vdW-DF-C09 predicts that H$_{2}$MnO$_{2}$ in C2/m (-1% biaxial strain in the (001) plane) has a magnetic moment of 0.0 μB/atom.
r2SCAN+rVV10 gives CoSi$_{2}$Bi in P2$_{1}$/m a magnetic moment of 0.0 μB/atom.
r2SCAN gives La$_{5}$CoIn$_{2}$ in Pbam a magnetic moment of 0.0 μB/atom.
r2SCAN predicts that Sr5Ru19P12 in P-62m (remark: the magnetic order is undecided) has a magnetic moment of 0.0 μB/atom.